BaSiN<sub>2</sub> (#122) | r²SCAN50 | strong-absorption onset (α = 10 μm⁻¹): 6.662 eV | reflectance R at λ = 589 nm: 11.93 % | refractive index at 589 nm: 2.055 | optical constant k at λ = 589 nm: 0.000 | refractive index at 193 nm: 2.599 | optical constant k at λ = 193 nm: 0.003
Yb4Sb2O (I4/mmm) | DFT-HSE06 | strong-absorption onset (α = 10 μm⁻¹): 2.275 eV | reflectance R at λ = 589 nm: 29.45 % | refractive index at 589 nm: 3.341 | optical constant k at λ = 589 nm: 0.309 | refractive index at 193 nm: 1.590 | optical constant k at λ = 193 nm: 1.766
4H-stannic sulfide, at 4 GPa | HSE06+D3(BJ) | strong-absorption onset (α = 10 μm⁻¹): 3.131 eV | reflectance R at λ = 589 nm: 23.70 % | refractive index at 589 nm: 2.898 | optical constant k at λ = 589 nm: 0.000 | refractive index at 193 nm: 3.062 | optical constant k at λ = 193 nm: 1.858 [measured: SnS2 (P-3m1) at ambient pressure: refractive index = 2.85 (at 589 nm, middle principal value)]
argyrodite Li<sub>6</sub>PO<sub>5</sub>Cl | DFT-HSE06 | strong-absorption onset (α = 10 μm⁻¹): 8.298 eV | reflectance R at λ = 589 nm: 5.167 % | refractive index at 589 nm: 1.588 | optical constant k at λ = 589 nm: 0.000 | refractive index at 193 nm: 1.765 | optical constant k at λ = 193 nm: 0.000
beta-dimagnesium diphosphate | mBJ | strong-absorption onset (α = 10 μm⁻¹): 10.06 eV | reflectance R at λ = 589 nm: 4.103 % | refractive index at 589 nm: 1.508 | optical constant k at λ = 589 nm: 0.000 | refractive index at 193 nm: 1.592 | optical constant k at λ = 193 nm: 0.000 [measured: Mg2P2O7 (P21/c): refractive index = 1.602]
PtN<sub>2</sub>O<sub>2</sub> (#166), -2.4% uniaxial strain along [1-100] | rev-vdW-DF2 | strong-absorption onset (α = 10 μm⁻¹): 2.231 eV | reflectance R at λ = 589 nm: 26.57 % | refractive index at 589 nm: 3.116 | optical constant k at λ = 589 nm: 0.181 | refractive index at 193 nm: 1.553 | optical constant k at λ = 193 nm: 1.051
CuBS<sub>2</sub> (#122) | evGW0@PBEsol | strong-absorption onset (α = 10 μm⁻¹): 3.724 eV | reflectance R at λ = 589 nm: 23.41 % | refractive index at 589 nm: 2.874 | optical constant k at λ = 589 nm: 0.000 | refractive index at 193 nm: 2.058 | optical constant k at λ = 193 nm: 1.466
Ba<sub>2</sub>BiSbO<sub>6</sub> (#148), +1% biaxial strain in the (0001) plane, other dimensions held | DFT-HSE06 | strong-absorption onset (α = 10 μm⁻¹): 3.922 eV | reflectance R at λ = 589 nm: 13.34 % | refractive index at 589 nm: 2.151 | optical constant k at λ = 589 nm: 0.000 | refractive index at 193 nm: 1.933 | optical constant k at λ = 193 nm: 0.828
C<sub>6</sub>H<sub>12</sub>N<sub>2</sub>O<sub>4</sub> (#2) | MN15 | strong-absorption onset (α = 10 μm⁻¹): 7.102 eV | reflectance R at λ = 589 nm: 4.816 % | refractive index at 589 nm: 1.562 | optical constant k at λ = 589 nm: 0.000 | refractive index at 193 nm: 1.770 | optical constant k at λ = 193 nm: 0.000
Li<sub>2</sub>SiSe<sub>3</sub> (#36) | DFT-r2SCAN | strong-absorption onset (α = 10 μm⁻¹): 3.383 eV | reflectance R at λ = 589 nm: 17.31 % | refractive index at 589 nm: 2.425 | optical constant k at λ = 589 nm: 0.000 | refractive index at 193 nm: 2.377 | optical constant k at λ = 193 nm: 1.615
Cs<sub>4</sub>BiAsO<sub>5</sub> (#8), on the lattice of Cs4BiSbO5 | DFT-HSE06 | strong-absorption onset (α = 10 μm⁻¹): 3.697 eV | reflectance R at λ = 589 nm: 8.871 % | refractive index at 589 nm: 1.848 | optical constant k at λ = 589 nm: 0.000 | refractive index at 193 nm: 1.931 | optical constant k at λ = 193 nm: 0.547
Li<sub>3</sub>AgLu<sub>4</sub>Te<sub>8</sub> (#164) | r²SCANh | strong-absorption onset (α = 10 μm⁻¹): 2.654 eV | reflectance R at λ = 589 nm: 27.91 % | refractive index at 589 nm: 3.239 | optical constant k at λ = 589 nm: 0.061 | refractive index at 193 nm: 2.216 | optical constant k at λ = 193 nm: 2.339
Cs<sub>3</sub>SF (#221), on the lattice of Rb3SF | DSH (remark: doubtful: the result may have an error that comes from the set-up or the analysis) | strong-absorption onset (α = 10 μm⁻¹): 4.809 eV | reflectance R at λ = 589 nm: 9.584 % | refractive index at 589 nm: 1.897 | refractive index at 193 nm: 2.134 | optical constant k at λ = 193 nm: 1.101
germanium(IV) selenide (#92), +3% shear strain between [100] and [001] | DFT-PBEsol | strong-absorption onset (α = 10 μm⁻¹): 1.667 eV | reflectance R at λ = 589 nm: 41.27 % | refractive index at 589 nm: 3.799 | optical constant k at λ = 589 nm: 1.687 | refractive index at 193 nm: 1.825 | optical constant k at λ = 193 nm: 2.013 [measured: unstrained GeSe2 (phase not stated): refractive index = 2.83 (at 589 nm, middle principal value)]
In<sub>4</sub>GaB<sub>2</sub>P<sub>7</sub> (#44), +2% biaxial strain in the (010) plane | DFT-PBEsol | strong-absorption onset (α = 10 μm⁻¹): 1.927 eV | reflectance R at λ = 589 nm: 40.42 % | refractive index at 589 nm: 4.365 | optical constant k at λ = 589 nm: 0.723 | refractive index at 193 nm: 1.200 | optical constant k at λ = 193 nm: 2.536
MgLi<sub>2</sub>SiS<sub>4</sub> (#5) | DFT-PBEsol | strong-absorption onset (α = 10 μm⁻¹): 4.134 eV | reflectance R at λ = 589 nm: 15.73 % | refractive index at 589 nm: 2.314 | optical constant k at λ = 589 nm: 0.000 | refractive index at 193 nm: 2.418 | optical constant k at λ = 193 nm: 1.456
InTaP2O8 (C2/m, #12) | DFT-HSE06 | strong-absorption onset (α = 10 μm⁻¹): 5.525 eV | reflectance R at λ = 589 nm: 7.410 % | refractive index at 589 nm: 1.748 | optical constant k at λ = 589 nm: 0.000 | refractive index at 193 nm: 2.087 | optical constant k at λ = 193 nm: 1.365
CaCdMo<sub>2</sub>O<sub>8</sub> (#82), on the lattice of SrCaMo2O8 | DFT-PBEsol | strong-absorption onset (α = 10 μm⁻¹): 3.732 eV | reflectance R at λ = 589 nm: 17.57 % | refractive index at 589 nm: 2.443 | optical constant k at λ = 589 nm: 0.000 | refractive index at 193 nm: 2.543 | optical constant k at λ = 193 nm: 1.127
Rb<sub>2</sub>KNb<sub>3</sub>O<sub>9</sub> (#156), at 12 GPa | DFT-r2SCAN | strong-absorption onset (α = 10 μm⁻¹): 3.330 eV | reflectance R at λ = 589 nm: 18.11 % | refractive index at 589 nm: 2.482 | optical constant k at λ = 589 nm: 0.000 | refractive index at 193 nm: 0.715 | optical constant k at λ = 193 nm: 1.082
Pb2HgO2Cl2 (C2/m), -1.2% biaxial strain in the (010) plane | r²SCAN+rVV10 | strong-absorption onset (α = 10 μm⁻¹): 3.505 eV | reflectance R at λ = 589 nm: 17.26 % | refractive index at 589 nm: 2.422 | optical constant k at λ = 589 nm: 0.000 | refractive index at 193 nm: 2.253 | optical constant k at λ = 193 nm: 1.224
Cs2LaYO4 (P2/m) | revTPSS | strong-absorption onset (α = 10 μm⁻¹): 4.607 eV | reflectance R at λ = 589 nm: 12.94 % | refractive index at 589 nm: 2.124 | optical constant k at λ = 589 nm: 0.000 | refractive index at 193 nm: 2.332 | optical constant k at λ = 193 nm: 0.964